Computed values

monoclinic MgCo₂V₂O₈ (magnesium cobalt vanadium oxide) (#12)
functional: r²SCAN+U
effective mass of holes at 25° to the ab-plane normal: 2.6 mₑ
effective mass of holes in the b direction: 4.5 mₑ
m*h (5° off [101̄]): 13 mₑ

monoclinic ScUBr₆ (scandium uranium bromide) (#12)
functional: r²SCAN+rVV10
hole effective mass along [101]: 15 mₑ

monoclinic Cs₃Ac₂NpTe₆ (cesium actinium neptunium telluride) (#12)
functional: r²SCAN+rVV10
hole effective mass at 6 degrees from the crystallographic a direction: 1.1 mₑ
effective mass of holes in the b direction: 2.0 mₑ
effective mass of holes at 6° to the ab-plane normal: 5.7 mₑ

monoclinic Cs₃PrHo₂S₆ (cesium praseodymium holmium sulfide) (#12)
functional: r²SCAN+rVV10
effective hole mass parallel to a: 0.74 mₑ
effective mass of holes in the b direction: 0.74 mₑ
hole effective mass perpendicular to the ab plane: 4.6 mₑ

monoclinic KCuTeBr₆ (#5)
functional: r²SCAN+rVV10
hole effective mass at 2 degrees from the crystallographic a direction: 3.7 mₑ
effective mass of holes in the b direction: 10 mₑ
effective mass of holes at 2° to the ab-plane normal: 40 mₑ

hexagonal SbTeCl (#186)
functional: r²SCAN+rVV10
m* of holes parallel to the (001) plane: 1.2 mₑ
hole effective mass along the c axis: 0.40 mₑ

monoclinic RbHgMnBr₅ (rubidium mercury manganese bromide) (#15)
functional: r²SCAN+U+rVV10
hole effective mass at 7° from the normal to the bc plane: 2.2 mₑ
mh* (7° from c): 8.5 mₑ
effective mass of holes in the b direction: 50 mₑ

orthorhombic YAgF₄ (yttrium silver fluoride) (#65)
functional: DFT-r2SCAN
hole effective mass along the c axis: 2.9 mₑ
effective hole mass parallel to a: 8.5 mₑ

hexagonal SrTmSi₄N₇ (#186)
functional: DFT-r2SCAN
m* of holes parallel to the (001) plane: 6.1 mₑ
hole effective mass along the c axis: 0.80 mₑ

BaTm6Ge7O24 (P21/m)
functional: DFT-r2SCAN
hole effective mass at 6 degrees from the crystallographic a direction: 7.5 mₑ
effective mass of holes in the b direction: 12 mₑ
effective mass of holes at 6° to the ab-plane normal: 28 mₑ

triclinic C₁₇H₁₅N₃O₄S (#2)
functional: r²SCAN+rVV10
m*h (4° off [11̄0]): 1.5 mₑ
m*h (11° off [110]): 39 mₑ

tetragonal Rb₂MgSnSe₄ (rubidium magnesium tin selenide) (#121)
functional: r²SCAN+rVV10
m* of holes parallel to the (001) plane: 1.1 mₑ
hole effective mass along the c axis: 1.6 mₑ

monoclinic BaSr₇Mn₃Ti₅O₂₄ (#8)
functional: r²SCAN+U
effective mass of holes in the b direction: 1.6 mₑ
effective hole mass parallel to a: 1.6 mₑ
hole effective mass along the c axis: 3.0 mₑ

trigonal Cs₃KZn₂Cl₈ (cesium potassium zinc chloride) (#164)
functional: r²SCAN+rVV10
m* of holes parallel to the (001) plane: 6.3 mₑ
hole effective mass along the c axis: 20 mₑ

Ba2TiGe2O8 (P4bm)
functional: DFT-r2SCAN
m* of holes parallel to the (001) plane: 3.1 mₑ

monoclinic Tl₂OsCl₂F₄ (#12)
functional: DFT-r2SCAN
mh* normal to the bc plane: 25 mₑ